Calculated properties

When P42/mnm NiF2(110) on P42/mnm MgF2(110) is calculated with r2SCAN+rVV10, the separation work is 1.81 J m-2, the shortest interfacial contact distance is 1.97 Å and the interface dipole (ID) is 0.176 eV.

When a film of TiSi2(010) (Fddd) on tetragonal Fe2B(211) is calculated with r2SCAN+rVV10, the separation work is 3.45 J m-2, the shortest interfacial contact distance is 2.06 Å and the work function of TiSi2 minus that of Fe2B is -0.20 eV.